Simulation summary

Crystal & Space group & System & Theory & Result \\
\hline
Pt$_{5}$Sn & P$\bar{6}$2m & - & HSEsol & minimum optical phonon frequency ω$_{min}$ at the Γ point (imaginary modes negative) 39.45 cm⁻¹ \\
Nb$_{5}$Sb & Cmmm & - & hybrid DFT (HSE06) & minimum optical phonon frequency ω$_{min}$ at the Γ point (imaginary modes negative) 87.78 cm⁻¹ \\
half-Heusler TiPdGe & - & -1.5% biaxial strain in the (110) plane & DFT-PBEsol & minimum optical phonon frequency ω$_{min}$ at the Γ point (imaginary modes negative) 209.8 cm⁻¹ \\
Bi$_{5}$SbS$_{4}$Te$_{5}$ & Cm & - & PET-OMat-S+D3(BJ) (machine-learned potential) & minimum optical phonon frequency ω$_{min}$ at the Γ point (imaginary modes negative) 32.97 cm⁻¹ \\
AlGa$_{2}$NAs$_{2}$ & Imm2 & - & DFT (r2SCAN) & minimum optical phonon frequency ω$_{min}$ at the Γ point (imaginary modes negative) 73.39 cm⁻¹ \\
LiCaCoH$_{6}$ & F$\bar{4}$3m & +2% biaxial strain in the (110) plane, other dimensions held & DFT-PBEsol & minimum optical phonon frequency ω$_{min}$ at the Γ point (imaginary modes negative) 172.8 cm⁻¹; relative permittivity ε$_{r}$ (electronic contribution, averaged over directions) 4.477; n$_{∞}$ (orientational average) 2.116 \\
ordered MgSe$_{0.5}$Te$_{0.5}$ & I$\bar{4}$2d & +0.75% biaxial strain in the (100) plane & DFT (r2SCAN) & minimum optical phonon frequency ω$_{min}$ at the Γ point (imaginary modes negative) 67.80 cm⁻¹; average κ$_{L}$ at room temperature 11.18 W/(m K); in-plane (⊥ c) lattice thermal conductivity at room temperature 11.30 W/(m K); lattice contribution to the c-axis thermal conductivity at room temperature 10.93 W/(m K); mean phonon thermal conductivity κ$_{ph}$ at room temperature, excluding phonon-isotope scattering 11.75 W/(m K) \\
NaAgPtH6 & P312 & - & DFT (r2SCAN) & minimum optical phonon frequency ω$_{min}$ at the Γ point (imaginary modes negative) 35.63 cm⁻¹ \\
silicon diselenide & P$\bar{3}$m1 & - & r2SCAN+D3(BJ) & minimum optical phonon frequency ω$_{min}$ at the Γ point (imaginary modes negative) 134.3 cm⁻¹ \\
PbSi$_{3}$ & P3m1 & - & DFT-PBEsol & minimum optical phonon frequency ω$_{min}$ at the Γ point (imaginary modes negative) 51.72 cm⁻¹ \\
TiZnNi$_{6}$ & Cmmm & on the lattice of ZrTiNi6 & SevenNet-0 (machine-learned potential) & minimum optical phonon frequency ω$_{min}$ at the Γ point (imaginary modes negative) 90.71 cm⁻¹ \\
TiSi2-type titanium digermanide & - & +1% biaxial strain in the (001) plane & DFT (LDA) & minimum optical phonon frequency ω$_{min}$ at the Γ point (imaginary modes negative) 87.62 cm⁻¹ \\